Calculated properties

tetragonal CdTl2GePo4 [I-42m] / Boltzmann equation in r²SCAN+rVV10 / average relative linewidth ⟨Γ/ω⟩ at 300 K from the r2SCAN phonon Boltzmann equation: 8.10 %
rhombohedral GdBiTe3 [R3m] / Boltzmann equation in r²SCAN+rVV10 / average relative linewidth ⟨Γ/ω⟩ at 300 K from the r2SCAN phonon Boltzmann equation: 1.55 %